Computed values

orthorhombic O<sub>8</sub>Sb<sub>3</sub>Zn (space group Immm); r2SCAN; ρλ product 34.5 10⁻¹⁶ Ω m²; (ρλ)_min (best transport axis) 30.1 10⁻¹⁶ Ω m²; highest ρλ among the transport axes 42.1 10⁻¹⁶ Ω m²; current spin polarisation (positive for majority spin) 0.00 %